DFT results

crystal, space group, system, method, remark, result
NbSe1.5S0.5, P63/mmc, random alloy, r²SCAN+rVV10, -, mean absolute spin magnetic moment within Nb atomic spheres 0.47 Bohr magnetons
CoₓCr₁₋ₓSi (x = 0.75), #198, statistically disordered mixed crystal, r2SCAN meta-GGA, -, mean absolute spin magnetic moment within Co atomic spheres 0.41 Bohr magnetons; mean absolute spin magnetic moment within Cr atomic spheres 0.79 Bohr magnetons
Ni0.938Sn0.062O, Fm-3m, random alloy, r²SCAN+U, -, mean absolute spin magnetic moment within Ni atomic spheres 1.65 Bohr magnetons
FeₓPb₁₋ₓPt₃ (x = 0.75), #221, statistically disordered mixed crystal, r2SCAN meta-GGA, -, mean absolute spin magnetic moment within Fe atomic spheres 3.64 Bohr magnetons; mean absolute spin magnetic moment within Pt atomic spheres 0.11 Bohr magnetons
V₂.₂₅Cr₀.₇₅S₄, #12, statistically disordered mixed crystal, r2SCAN meta-GGA, -, mean absolute spin magnetic moment within V atomic spheres 1.80 Bohr magnetons; mean absolute spin magnetic moment within Cr atomic spheres 2.69 Bohr magnetons
Mo0.75Cr2.25Ge, Pm-3n, random alloy, r2SCAN meta-GGA, -, mean absolute spin magnetic moment within Cr atomic spheres 1.98 Bohr magnetons; mean absolute spin magnetic moment within Mo atomic spheres 0.26 Bohr magnetons
TiAlO₃, #2, statistically disordered mixed crystal, r²SCAN+U, -, mean absolute spin magnetic moment within Ti atomic spheres 0.58 Bohr magnetons
Pb0.75Ni0.25S, Fm-3m, random alloy, r²SCAN+rVV10, "The cell didn't keep the structure that is given, since its atoms lie 0.40 Å (rms) from their sites, so its values are those of a distorted form", mean absolute spin magnetic moment within Ni atomic spheres 1.23 Bohr magnetons; mean absolute spin magnetic moment within S atomic spheres 0.07 Bohr magnetons